Calculated properties

Formula  Theory  Remark  n(1550 nm)
amorphous Ge13Te60S27  r2SCAN with HSE06's shift  a learned potential made the glass  3.975
amorphous Sb49Ge13Se38  r2SCAN with HSE06's shift  a learned potential made the glass  4.471
a-S37Sb29Ge28Si6  r2SCAN with HSE06's shift  a learned potential made the glass  4.018
a-Te80Se12Ge8  r2SCAN with HSE06's shift  a learned potential made the glass  4.500
a-Sb57Se30Te13  r2SCAN with HSE06's shift  a learned potential made the glass  4.767
a-Se86Ge7S7  r2SCAN with HSE06's shift  a learned potential made the glass  2.589